First-principles data

| compound | symmetry | method | result |
|---|---|---|---|
| Cu3SbTe4 | I-42m | r²SCAN+rVV10 | field gradient Vzz (Sb) -0.32 ×10²¹ V/m²; field gradient's asymmetry (Sb) 0.00; quadrupole coupling size (Sb) 4.25 MHz; highest NQR line (Sb) 1.28 MHz; field gradient Vzz (Te) 53.6 ×10²¹ V/m²; field gradient's asymmetry (Te) 0.09 |
| Fr3PtO4 | No. 139 | r2SCAN | largest spin moment within a sphere 0.84 μB |
| LaZn5 (10-10) (P6/mmm) on top of copper diselenide (010) (Pnnm) | - | r²SCAN+rVV10 | work of separation 2.63 J/m²; shortest distance across 2.34 Å; contact potential -1.38 eV |
| MgZn3Se4 | No. 6 | evGW@r²SCAN | calculated band gap 3.32 eV |